Calculated properties

Formula; Symmetry; observed; Functional; Remark; Result
Ca2CrN4Zn; No. 31; -; r²SCAN; -; "energy above hull 48 meV/atom; cohesive energy 4.37 eV/atom; density 3.98 g/cm³"
AlF6LiNi; No. 102; -; r2SCAN+U; -; "energy above hull 0.0 meV/atom; density 3.78 g/cm³"
Cl2Cu3O4Sr2; No. 139; -; r²SCAN; -; "energy above hull 23 meV/atom; cohesive energy 4.43 eV/atom; density 4.40 g/cm³"
FrHgPuSe3; No. 63; -; r2SCAN+rVV10; -; "energy above hull 0.0 meV/atom; density 7.71 g/cm³; formation energy with spin-orbit coupling -1.316 eV/atom"
PbTiO3; P21/m; "PbTiO3 (P4mm): density = 7.9 g/cm³ (single crystal); PbTiO3 (distorted CaTiO3 type, P4mm): formation enthalpy = -286.5 kcal/mol (298 K)"; r2SCAN+rVV10; -; "energy above hull 96 meV/atom; cohesive energy 5.82 eV/atom; density 7.24 g/cm³; formation energy with spin-orbit coupling -2.450 eV/atom"
CrO4Sn; No. 14; -; r2SCAN+U; -; "energy above hull 69 meV/atom; density 6.04 g/cm³; formation energy with spin-orbit coupling -1.949 eV/atom"
Sc2SnSe4; C2/m; -; r2SCAN+rVV10; -; "energy above hull 64 meV/atom; cohesive energy 4.73 eV/atom; density 4.77 g/cm³; formation energy with spin-orbit coupling -1.479 eV/atom"
CaBi2ScO6; R3; -; r²SCAN; -; "energy above hull 92 meV/atom; cohesive energy 4.98 eV/atom; density 6.88 g/cm³; formation energy with spin-orbit coupling -2.117 eV/atom"
Ag2CdSe2SiTe2; No. 42; -; r2SCAN+rVV10; -; "energy above hull 70 meV/atom; cohesive energy 3.14 eV/atom; density 5.69 g/cm³; formation energy with spin-orbit coupling -0.273 eV/atom"
Rb2NaDyCl6; Fm-3m; -; r2SCAN+rVV10; 4f levels left out; "energy above hull 15 meV/atom; density 3.24 g/cm³"
H6Rb4Ru; No. 167; -; r²SCAN; -; "energy above hull 40 meV/atom; cohesive energy 2.35 eV/atom; density 3.41 g/cm³"
C6H10S2; No. 14; -; r2SCAN+rVV10; -; "energy above hull 161 meV/atom; cohesive energy 4.23 eV/atom; density 1.29 g/cm³"
Bi3S8Tl3U; No. 166; -; r2SCAN+rVV10; -; "energy above hull 19 meV/atom; cohesive energy 3.76 eV/atom; density 6.79 g/cm³; formation energy with spin-orbit coupling -0.644 eV/atom"
CaGa4O7; No. 31; -; r²SCAN; -; "energy above hull 109 meV/atom; cohesive energy 4.97 eV/atom; density 4.21 g/cm³"
K3AgCo2Cl8; P-3m1; -; r2SCAN+U+rVV10; -; "energy above hull 59 meV/atom; density 2.72 g/cm³"
MoBr4; Cmc21; -; r2SCAN+U+rVV10; -; "energy above hull 104 meV/atom; density 4.75 g/cm³"
LaH(CN2); No. 11; -; r²SCAN; -; "energy above hull 0.0 meV/atom; cohesive energy 5.58 eV/atom; density 4.56 g/cm³"
C17H16N2O3; No. 2; -; r2SCAN+rVV10; -; "energy above hull 272 meV/atom; cohesive energy 5.00 eV/atom; density 1.47 g/cm³"
Mn3O2F4; C2; -; r2SCAN+U; -; "energy above hull 39 meV/atom; density 4.35 g/cm³"
CsF7Rh2; No. 15; -; r²SCAN; -; "energy above hull 12 meV/atom; cohesive energy 3.85 eV/atom; density 5.31 g/cm³"
Na2CdTiO4; I-4; -; r²SCAN; -; "energy above hull 54 meV/atom; cohesive energy 4.67 eV/atom; density 3.75 g/cm³"
C2H6BaN8O4; No. 15; -; r2SCAN+rVV10; -; "energy above hull 204 meV/atom; cohesive energy 4.54 eV/atom; density 2.74 g/cm³"
Cs3RbTl2Br6; C2/m; -; r2SCAN+rVV10; -; "energy above hull 40 meV/atom; cohesive energy 3.04 eV/atom; density 4.54 g/cm³; formation energy with spin-orbit coupling -1.609 eV/atom"
RbLaSe4; P4/nbm; -; r2SCAN+rVV10; -; "energy above hull 7 meV/atom; cohesive energy 4.07 eV/atom; density 5.01 g/cm³"